DFT results

When tetragonal Rh2MoO6 (space group No. 136) is calculated with r2SCAN + spin-orbit coupling (remark: The undoped crystal's own electrons and holes change the coefficient by 10 μV/K or more up to 10²¹ per cm³ at 300 K, up to 10²¹ at 600 K and up to 10²¹ at 900 K, and the second set's often at heavier doping and lower temperature too. Those values, of which some even have their sign reversed, hang on the overlap, and on giving electrons and holes the same relaxation time. r2SCAN can close a real gap. HSE06 gives these bands a gap of 0.63 eV), the relaxation-time-normalized electrical conductivity of the undoped crystal at room temperature is 27 ×10¹⁸ per Ω m s, the relaxation-time-normalized electrical conductivity of the undoped crystal at 600 K is 34 ×10¹⁸ per Ω m s and the relaxation-time-normalized electrical conductivity of the undoped crystal at 900 K is 43 ×10¹⁸ per Ω m s. We ran HSE06 + spin-orbit coupling on 6R-CaSi2 and found that its relaxation-time-normalized electrical conductivity of the undoped crystal at room temperature is 140 ×10¹⁸ per Ω m s, its relaxation-time-normalized electrical conductivity of the undoped crystal at 600 K is 140 ×10¹⁸ per Ω m s and its relaxation-time-normalized electrical conductivity of the undoped crystal at 900 K is 140 ×10¹⁸ per Ω m s. We ran HSE06 + spin-orbit coupling on monoclinic BiSbTe3 (space group No. 11) and found that its largest principal value of the undoped σ/τ tensor at room temperature is 0.0094 ×10¹⁸ per Ω m s, its largest principal value of the undoped σ/τ tensor at 600 K is 0.65 ×10¹⁸ per Ω m s, its largest principal value of the undoped σ/τ tensor at 900 K is 3.1 ×10¹⁸ per Ω m s, its undoped electrical conductivity over relaxation time along the second principal axis at room temperature is 0.0075 ×10¹⁸ per Ω m s, its undoped electrical conductivity over relaxation time along the second principal axis at 600 K is 0.47 ×10¹⁸ per Ω m s and its undoped electrical conductivity over relaxation time along the second principal axis at 900 K is 2.1 ×10¹⁸ per Ω m s. When rhombohedral CdZnSeS (space group No. 160) is calculated with r2SCAN + spin-orbit coupling (remark: The undoped crystal's own electrons and holes change the coefficient by 10 μV/K or more up to 10¹⁸ per cm³ at 900 K, and the second set's often at heavier doping and lower temperature too. Those values hang on the gap, and on giving electrons and holes the same relaxation time. r2SCAN usually makes a gap too narrow. HSE06 gives these bands a gap of 1.49 eV), the relaxation-time-normalized electrical conductivity of the undoped crystal at 600 K is 0.00021 ×10¹⁸ per Ω m s and the relaxation-time-normalized electrical conductivity of the undoped crystal at 900 K is 0.010 ×10¹⁸ per Ω m s. When cubic DyAs (space group No. 225) is calculated with HSE06 hybrid DFT, the relaxation-time-normalized electrical conductivity of the undoped crystal at room temperature is 78 ×10¹⁸ per Ω m s, the relaxation-time-normalized electrical conductivity of the undoped crystal at 600 K is 80 ×10¹⁸ per Ω m s and the relaxation-time-normalized electrical conductivity of the undoped crystal at 900 K is 82 ×10¹⁸ per Ω m s. When triclinic Cu2InAlSe2S2 (space group No. 1) is calculated with HSE06 + spin-orbit coupling, the largest principal value of the undoped σ/τ tensor at 900 K is 0.00016 ×10¹⁸ per Ω m s, the undoped electrical conductivity over relaxation time along the second principal axis at 900 K is 0.00015 ×10¹⁸ per Ω m s and the smallest principal value of intrinsic σ/τ at 900 K is 0.00013 ×10¹⁸ per Ω m s. We ran r2SCAN + spin-orbit coupling on monoclinic AgGeSiP3 (space group No. 8) (remark: The undoped crystal's own electrons and holes change the coefficient by 10 μV/K or more up to 10²⁰ per cm³ at 300 K, up to 10²⁰ at 600 K and up to 10²⁰ at 900 K, and the second set's often at heavier doping and lower temperature too. Those values, of which some even have their sign reversed, hang on the overlap, and on giving electrons and holes the same relaxation time. r2SCAN can close a real gap. HSE06 gives these bands a gap of 0.31 eV) and found that its smallest principal value of intrinsic σ/τ at room temperature is 1.2 ×10¹⁸ per Ω m s, its smallest principal value of intrinsic σ/τ at 600 K is 2.2 ×10¹⁸ per Ω m s and its smallest principal value of intrinsic σ/τ at 900 K is 3.8 ×10¹⁸ per Ω m s. We ran HSE06 + spin-orbit coupling on monoclinic CaSc2Se4 (space group No. 10) and found that its relaxation-time-normalized electrical conductivity of the undoped crystal at 900 K is 0.00086 ×10¹⁸ per Ω m s.